Computed values

At the PBEsol level, huntite-type YAl3B4O12 shows a volume of the conventional unit cell (hexagonal axes) of 541.5 Å³ and a number of formula units Z of 3.
At the PET-OMat-S (machine-learned potential) level, MgCu3Zn2 in P63/mmc shows a cell volume V of 168.6 Å³ and a number of atoms in the cell of 12.